fluorite calcium fluoride, hydrogen–vacancy defect pair (H_i–Va_Ca) | HSE | (0/-) level relative to the valence band maximum 1.50 eV | (0/-) level's depth below the conduction band minimum 7.95 eV